We ran r²SCAN on PdCu2Zn6 (P-62m) and found that its bare Drude plasma energy is 7.42 eV, its lowest of the three principal unscreened plasma energies is 6.42 eV, its energy of the lowest plasmon mode is 12.44 eV, its −ε$_{1}$/ε$_{2}$ at 633 nm is 1.1, its solar absorptance of an opaque sample is 24 % and its luminous transmittance of a 10 nm thick film is 29 %.
We ran r2SCAN+rVV10 on zinc monoantimonide (No. 44) and found that its bare Drude plasma energy is 5.30 eV, its lowest of the three principal unscreened plasma energies is 1.91 eV, its energy of the lowest plasmon mode is 13.52 eV, its solar absorptance of an opaque sample is 50 % and its width of the hyperbolic frequency range is 1.54 eV.